{"compound": "tetragonal scandium bismuth oxide Sc₄Bi₂O", "space_group": "I4/mmm", "method": "r2SCAN+rVV10", "remark": "with spin-orbit coupling", "formation energy ΔEcp relative to the most competing phases [meV/atom]": 103}
{"compound": "monoclinic lanthanum iridium oxide La₄IrO₇", "space_group": "C2/m", "method": "DFT-r2SCAN", "remark": "with spin-orbit coupling", "formation energy ΔEcp relative to the most competing phases [meV/atom]": 62}